Simulation summary

- TaSbO5 (I4mm): PBE volume of the conventional unit cell 267.2 Å³, number of atoms in the cell 14, volume per atom 19.09 Å³
- Cs2F6NaZn (No. 225): r²SCAN conventional cell volume 658.5 Å³, number of formula units Z 4
- CaPdIn5 (P4/mmm): PBEsol conventional cell volume 162.0 Å³, number of formula units Z 1
- Ca4SSe3 (No. 47): r²SCAN+SOC unit cell volume 203.0 Å³, number of formula units Z 1, volume per atom 25.37 Å³
- Co2NiP2Rh (No. 189): MACE-MPA-0 (machine-learned potential) volume of the conventional unit cell (Z = 3) 209.7 Å³, volume per atom 11.65 Å³
- S2Sc2Se (No. 71): r²SCAN volume of the conventional unit cell 228.1 Å³, number of atoms in the cell 10, volume per atom 22.81 Å³
- GeInS3 (No. 162): rev-vdW-DF2 cell volume V 226.1 Å³, number of formula units Z 2, volume per atom 22.61 Å³
- MgOSc2 (No. 166): PBEsol cell volume (hexagonal axes, Z = 3) 202.3 Å³, volume per atom 16.86 Å³
- BaSnHf2O6 (Pmm2): SevenNet-0 (machine-learned potential) cell volume V 147.6 Å³, number of formula units Z 1, volume per atom 14.76 Å³
- Hf4Rh3Zn (No. 139): PBEsol cell volume 274.5 Å³, number of formula units Z 2
- NiSi (nickel monosilicide) (No. 194): GFN1-xTB (tight binding) unit cell volume 56.67 Å³, number of formula units Z 2
- AgIn2NiPd (No. 156): HSE06 cell volume (5 atoms) 91.04 Å³
- Na3As2PH18 (P-3m1): PET-OMat-S (machine-learned potential) unit cell volume (24 atoms) 228.1 Å³
- B2Ce3Co2N3 (No. 139): r²SCAN unit cell volume 256.6 Å³, number of atoms in the cell 20
- AuBiNa2 (No. 63): HISS unit cell volume (Z = 4) 435.7 Å³
- CaO10P2Sn2 (No. 70): r²SCAN cell volume 1456 Å³, number of atoms in the cell 120, volume per atom 12.13 Å³
- perovskite lanthanum indium oxide: revTPSS cell volume V 282.4 Å³, number of formula units Z 4, volume per atom 14.12 Å³
- Ag4GeSSe5Si (No. 8): PBEsol conventional cell volume 571.7 Å³, number of formula units Z 2
- C16H14CoN4O2S2 (P-1): r²SCAN+rVV10 conventional cell volume 418.5 Å³, number of formula units Z 1, volume per atom 10.73 Å³
- NiAs-type aluminium arsenide: GFN1-xTB (tight binding) (remark: doubtful: it relaxed to a cell whose proportions differ from the given one's by over 8%) unit-cell volume (4 atoms) 67.01 Å³
- C2Fe3 (No. 63): SevenNet-0 (machine-learned potential) cell volume V 170.7 Å³, number of formula units Z 4, volume per atom 8.536 Å³
- Ag2BiS4Sc (No. 10): r²SCAN cell volume V 167.4 Å³, number of atoms in the cell 8
- V2C (P-3m1): r²SCAN cell volume V 32.27 Å³, number of atoms in the cell 3
- Cs2PdSe2 (No. 71): HSE06 volume of the unit cell (10 atoms) 327.8 Å³